Measurements on UAs2 (P4/nmm) find a band gap of 0 eV (a metal, no gap). HSE06 hybrid DFT gives UAs2 (space group Cmmm) a calculated band gap Eg of 0.00 eV.
DD-r²SCANH with spin-orbit coupling gives Ba3I5Cl (space group Amm2, #38) a calculated band gap Eg of 4.68 eV.
r²SCAN+U predicts that LiCrVF6 (space group P-31c) has a calculated band gap Eg of 1.51 eV.
GW (G₀W₀@PBE) gives rhombohedral perovskite potassium metaniobate a calculated band gap Eg of 3.45 eV.
r²SCAN+rVV10 predicts that Mn3Br8 (space group C2/m) has a calculated band gap Eg of 0.00 eV.
Experimentally, CdTe (F-43m) has a band gap of 1.56 eV (bulk). GGA-PBE gives CdTe (space group Fddd) a calculated band gap Eg of 0.68 eV.
GGA-PBEsol predicts that K2Ir4BP3 (space group P4mm, #99) has a calculated band gap Eg of 0.00 eV.
HSE06 hybrid DFT predicts that BaHgSbH (space group P3m1, #156) has a calculated band gap Eg of 0.53 eV.